formula & symmetry & functional & remark & result \\
\hline
monoclinic GeSiO4 & Pc & DFT-r2SCAN & - & cell volume V 184.9 Å³; number of formula units Z 2; volume per atom 15.40 Å³ \\
cubic MnTe & F-43m & optB88-vdW & not the ground state & cell volume V 253.1 Å³; number of atoms in the cell 8; volume per atom 31.64 Å³ \\
YOH & R-3m & MACE-MPA-0 (machine-learned potential) & - & cell volume V (hexagonal axes, Z = 6) 230.3 Å³ \\
Sc3Zn2Al & Cmmm & DFT-PBEsol & - & cell volume V (Z = 2) 219.2 Å³ \\
W2TiVO8 & Cmm2 & DFT-PBEsol & - & cell volume V 253.7 Å³; number of atoms in the cell 24; volume per atom 10.57 Å³ \\
Bi2OSe2 & C2/m & HSE06+D3(BJ) & - & cell volume V 472.0 Å³; number of formula units Z 4 \\
tetragonal ordered MnIn0.5Al0.5 & P4/mmm & DFT-PBEsol & - & cell volume V 57.58 Å³; number of atoms in the cell 4; volume per atom 14.40 Å³ \\
Mg2SeTe & R3m & DFT-PBEsol & - & cell volume V (hexagonal axes) 355.2 Å³; number of formula units Z 3 \\
CsKSb2O4 & C2 & DFT (LDA) & doubtful: it relaxed to a cell whose proportions differ from the given one's by over 8% & cell volume V 330.5 Å³; number of formula units Z 2 \\
monoclinic LiScSi2O6 & C2/c & DFT-PBE & - & cell volume V (Z = 4) 456.4 Å³ \\
trigonal ordered LiNbSe1.5S0.5 & P3m1 & DFT-r2SCAN & - & cell volume V (8 atoms) 140.9 Å³ \\
orthorhombic FeCo2 & Cmcm & DFT-PBEsol & - & cell volume V 128.0 Å³; number of atoms in the cell 12 \\
monoclinic TeSO4 & Cc & r2SCAN+rVV10 & - & cell volume V (24 atoms) 346.6 Å³ \\
YZrZnCd & I4/mmm & vdW-DF & - & cell volume V 368.1 Å³; number of formula units Z 4 \\
monoclinic HfCl4 & P2/c & PBE+D3(BJ) & - & cell volume V (Z = 2) 272.8 Å³; volume per atom 27.28 Å³ \\
monoclinic GeSiN2O & P21 & DFT-PBEsol & - & cell volume V (Z = 2) 130.1 Å³ \\
orthorhombic BrI & Cmcm & rVV10 & - & cell volume V (8 atoms) 293.6 Å³ \\
trigonal TaTi2Si3C6 & P3m1 & rMS-RPBEl & - & cell volume V (12 atoms) 144.4 Å³; volume per atom 12.03 Å³ \\
hexagonal AcCuTl & P-6m2 & DFT-PBE & - & cell volume V (3 atoms) 83.16 Å³ \\
monoclinic K4B10O15(OH)4 & C2/c & DFT-r2SCAN & - & cell volume V (Z = 4) 1628 Å³ \\
Sc3In2AgSe8 & R3m & BEEF-vdW & - & cell volume V (hexagonal axes, Z = 3) 1127 Å³ \\
Cs2LiAgCl4 & P4mm & r2SCAN+D3(BJ) & - & cell volume V (Z = 1) 235.2 Å³; volume per atom 29.40 Å³ \\
La2Zn17 & R-3m & SevenNet-0 (machine-learned potential) & - & cell volume V (hexagonal axes) 967.9 Å³; number of atoms in the cell 57; volume per atom 16.98 Å³ \\
RbOsOBr4 & C2/m & r2SCAN+rVV10 & - & cell volume V (Z = 2) 365.1 Å³ \\